* Ba2HgS5 [Pnma], on the r2SCAN+rVV10 structure: r²SCAN+rVV10 with independent particles and HSE06's gap, where absorption reaches 1 per μm calculated optical gap 2.83 eV
* La2MgTiO6 [P21/c], on the r2SCAN structure: r²SCAN with independent particles and HSE06's gap, where absorption reaches 1 per μm calculated optical gap 5.09 eV